trigonal NiCuNaF₆ in P3̄1c / r2SCAN+U / energy above hull: 0.0 meV/atom / density: 3.91 g/cm³
trigonal TcMgBr₆ in P3̄1m / r2SCAN+rVV10 / Curie Weiss temperature: -69 K
orthorhombic Cu₃SbS₄ in Pmn2₁ / r²SCAN (remark: may be too low, without LO-TO splitting) / highest phonon frequency: 337 cm-1
(0 1 0) orthorhombic PbCsPSe₄ surface in Pnma, terminated by a half layer of Se over CsPbPSe₂, from the bulk band edges / r2SCAN+rVV10 / surface electron affinity: 3.44 eV
monoclinic FeCa₂N₂ in C2/m, N 1s core level / HSE06 / binding energy from the valence band top: 394.53 eV
monoclinic CdPb₂O₂Cl₂ in C2/m / r2SCAN+rVV10 / bulk modulus: 36 GPa
monoclinic BiCa₂F in P2₁/c / HSE06 / net moment: 0.00 μB per atom
monoclinic CeRb₂CsF₆ in P2₁/c / r2SCAN+U / electron density of states mass: 0.45 m_e / effective density of conduction states at 300 K: 7.6e+18 per cm³ / distance to the next conduction band of its spin: 0.18 eV / distance to the conduction bottom of the other spin: 0.02 eV / hole density of states mass: 28 m_e / effective density of valence states at 300 K: 3.7e+21 per cm³
Cr2RuS5 in P21/c / r2SCAN+rVV10 / volume: 16.1 Å³ per atom
trigonal YIn₃Sc₂N₆ in P3m1 / r²SCAN / density: 6.676 g/cm³ / mean distance to the nearest neighbour: 2.316 Å / lattice constant a: 3.310 Å / lattice constant c: 15.92 Å / mean distance from the Y site to its 6 nearest neighbours: 2.363 Å
monoclinic NaP₂ in C2/m / r²SCAN / hole mass (at 12° from the normal to the ab plane): 0.51 m_e / hole mass (at 12° from a): 0.56 m_e / hole mass (along b): 0.86 m_e
orthorhombic ScCdCsF₆ in Imma / r²SCAN / calculated band gap: 5.32 eV